First-principles data

According to r2SCAN+U, CuCo2(PO4)2 (space group P-1) has an rms vibrational amplitude of copper along a single axis at T = 298 K of 0.082 Å, an rms vibrational amplitude of cobalt along a single axis at T = 298 K of 0.082 Å, an rms vibrational amplitude of phosphorus along a single axis at T = 298 K of 0.069 Å and an rms vibrational amplitude of oxygen along a single axis at T = 298 K of 0.089 Å.
At the r2SCAN+rVV10 level, Hf2ZrS6 (space group C2/m) shows an rms vibrational amplitude of hafnium along a single axis at T = 298 K of 0.101 Å, an rms vibrational amplitude of zirconium along a single axis at T = 298 K of 0.109 Å and an rms vibrational amplitude of sulfur along a single axis at T = 298 K of 0.097 Å.